DFT results

Calculations on monoclinic HfTaNb7 (Cm) with PET-OMat-S (machine-learned potential) yield a volume of the conventional unit cell (Z = 2) of 336.2 Å³.
Calculations on Ni9Hf4Ti5 (P31m) with GGA-PBEsol yield a cell volume V of 254.8 Å³, a number of atoms in the cell of 18 and a volume per atom of 14.16 Å³.
With r²SCAN, we obtain for Be4CrN4 (P63mc) a volume of the unit cell (Z = 2) of 130.0 Å³.
With r²SCAN, we obtain for Cu4MnHgGe2Te8 (Amm2) a volume of the conventional unit cell (Z = 2) of 905.0 Å³.
Calculations on tetragonal NaNb4O5Cl (P4/mmm) with r²SCAN yield a unit-cell volume of 159.9 Å³, a number of atoms in the cell of 11 and a volume per atom of 14.54 Å³.
Calculations on rhombohedral Li2MgAg4Zn (R-3m) with GGA-PBE yield a unit-cell volume (hexagonal axes) of 399.2 Å³, a number of formula units Z of 3 and a volume per atom of 16.63 Å³.
Calculations on rhombohedral Cd2FeSbO6 (R3) with r2SCAN+U yield a volume of the conventional unit cell (hexagonal axes) of 371.4 Å³ and a number of atoms in the cell of 30.
Calculations on PrAs (Fm-3m) with OFR2 yield a volume of the conventional unit cell of 218.9 Å³, a number of formula units Z of 4 and a volume per atom of 27.36 Å³.
Calculations on cubic Ca4Ag16Bi3Sb (P-43m) with GGA-PBEsol yield a cell volume (Z = 1) of 494.5 Å³.
With r²SCAN, we obtain for rhombohedral Ba4Cr2WMoO12 (R-3m) a cell volume V (hexagonal axes) of 772.2 Å³, a number of atoms in the cell of 60 and a volume per atom of 12.87 Å³.
With GGA-PBEsol, we obtain for triclinic RbHgBiBr3Cl3 (P1) a unit cell volume of 322.4 Å³ and a number of atoms in the cell of 9.
With revPBE, we obtain for L12 AuPd3 (Pm-3m) a cell volume V of 65.42 Å³, a number of formula units Z of 1 and a volume per atom of 16.36 Å³.
Calculations on monoclinic RbAsF4 (C2) with r²SCAN yield a unit cell volume (Z = 2) of 223.2 Å³ and a volume per atom of 18.60 Å³.
With r²SCAN, we obtain for orthorhombic LaNi3Rh2 (Cmmm) a unit cell volume of 183.0 Å³ and a number of formula units Z of 2.
With r2SCAN+rVV10, we obtain for triclinic SbI3Br2Cl6 (P-1) a unit cell volume (Z = 1) of 392.8 Å³.
With DFT-LDA, we obtain for monoclinic In6GaSn2 (C2/m) a volume of the unit cell (Z = 2) of 437.6 Å³.